Computed values

compound  space group  case  method  remark  result
MnHf4N5  I4/m  -  r2SCAN  -  elastic constant C16 16.7 GPa
lithium hexafluororhodate(IV)  P4₂/mnm  (Li_Rh + Rh_Li) defect complex, charge: 0  r2SCAN  -  antisite pair formation energy (nearby sites) 3.66 eV
Ru₂MnHf  P4/mmm  99Ru Mössbauer spectroscopy  r2SCAN  -  Ru Mössbauer isomer shift with respect to ruthenium metal -0.14 mm/s; eQV_zz(Ru) -0.27 mm/s; EFG Vzz (Ru) -3.55 ×10²¹ V/m²; η of the EFG at Ru 0.71
P6/mmm ZrB2(10-11) on P-6m2 WC(10-10)  -  -  r2SCAN+rVV10  -  interfacial work of separation 4.31 J m⁻²; minimum atom–atom distance between film and substrate 1.61 Å; work function of ZrB₂ minus that of WC -1.28 eV
cadmium(II) oxide  P3m1  -  r2SCAN  -  VB1–VB2 splitting 0.00 eV
Au₃Cu₄Mg₂  C2/m  -  r2SCAN  -  unscreened Drude plasma frequency ħω_p 7.29 eV; minimum unscreened plasma energy over polarizations 6.59 eV; −Re(ε)/Im(ε) at a wavelength of 633 nm 2.3; percentage of solar radiation absorbed by an opaque slab 22 %; luminous transmittance T_lum for a 10 nm thin film 44 %; spectral width of the indefinite-permittivity range 0.00 eV
RaTe₂  C2/c  -  HSE06  -  calculated Eg^dir 1.11 eV; calculated band gap with SOC 0.89 eV; calculated smallest same-k valence-to-conduction gap with SOC 0.96 eV
CrZnMg₁₄O₁₆  Pmmm  -  r2SCAN+U  -  mean atomic volume 9.4 Å³ per atom
a-Ge₁₀Te₁₁Se₅S₇₄ (at.%)  -  -  r2SCAN  a learned potential made the glass  ε(0) 7.131
ThP₄O₁₂  P-1  -  r2SCAN  -  valence-band hole effective mass at an angle of 30° to the reciprocal axis a* 6.0 m₀; hole effective mass at 10° from [111] 22 m₀
Zn₂La₂O₅  Pnma  Zn interstitial, at the defect's most favorable μ limit  r2SCAN with HSE06 band edges  further charges may be stable  formation energy at the VBM for charge state +2 -1.31 eV; formation energy at the VBM for charge state 0 3.26 eV
Y₃ONSe₂  C2/m  temperature: 600 K  r2SCAN  -  lattice thermal conductivity κL 2.3 W m⁻¹ K⁻¹; isotope-pure lattice thermal conductivity (LTC) 2.3 W m⁻¹ K⁻¹; κL at 100 nm grain size 1.9 W m⁻¹ K⁻¹; phonon thermal diffusivity Dph 1.2 mm²/s; isochoric heat capacity per unit volume 1.92 MJ/(m³ K); mode-heat-capacity-weighted average anharmonic linewidth as a percentage of frequency 3.2
NbRb₂Br₂Cl₄  I4/mmm  -  r2SCAN+rVV10  -  distance to the convex hull 0.0 meV atom⁻¹; crystal binding energy relative to isolated atoms 3.70 eV/atom; D_calc 3.58 g/cc
AgBSe2  P-1  -  r2SCAN+rVV10  -  mean atomic volume 24.9 Å³ per atom
thortveitite-type dicalcium diarsenate  C2/m  -  r2SCAN  -  average ion-clamped dielectric constant 2.89
Sc4CoCu2Ga  R-3m  +2.4% biaxial strain in the (10-10) plane  r2SCAN  -  unit-cell parameter c 22.90 Å; D_calc 5.220 g/cc; mean distance to the closest neighbouring atom 2.730 Å; distance from gallium to the closest atom in its first coordination shell 2.840 Å; maximum distance from Ga to its first-shell neighbors 3.286 Å; strain component in the direction normal to (10-10) -1.932 %
ZrHf₇C₂N₂  Pmm2  -  PBEsol  -  calculated energy gap 0.00 eV
aragonite-type LaBO₃ (100) on a rhombohedral ZnPtF₆ (01-12) substrate  -  -  r2SCAN+rVV10 with HSE06 band edges  -  Ev(LaBO₃) - Ev(ZnPtF₆) 1.24 eV; Ec(LaBO₃) - Ec(ZnPtF₆) 3.71 eV
Pd₄SrBa₈  C2/m  -  r2SCAN  -  product of resistivity and electron mean free path along the least favourable axis 82.5 ×10⁻¹⁶ Ω m²; transport spin polarization -7 %
B2 RuGa  Pm-3m  -  r2SCAN  -  Ru-projected ⟨ωph⟩ 148 1/cm; Ga-projected ⟨ωph⟩ 185 1/cm
VAl₂O₅  Cmcm  -  HSE06, on the structure from r2SCAN+U, of the electrons alone, at long wavelengths  -  double refraction 0.119; refractive index n 1.979
Ir₃Fe₂Y₂B₄  Fmmm  -  r2SCAN  metallic, and in good metals electrons carry most of the heat  K/μ 2.63; longitudinal sound velocity 5.40 km/s; speed of sound (transverse waves) 2.71 km/s; mean sound velocity vm 3.04 km/s; Debye temperature TD 381 K; minimum phonon thermal conductivity 1.1 W m⁻¹ K⁻¹
LaGa2Al  C2/m  -  r2SCAN  -  average atomic basin volume of lanthanum from Bader analysis 23.7 Å³; average atomic basin volume of gallium from Bader analysis 24.7 Å³; average atomic basin volume of aluminum from Bader analysis 13.9 Å³
Al₁₁CoY  C2/m  -  r2SCAN  -  yttrium 4d density of states at the Fermi energy per eV per yttrium atom 0.62; cobalt 3d density of states at the Fermi energy per eV per cobalt atom 0.83; aluminum 3p density of states at the Fermi energy per eV per aluminum atom 0.23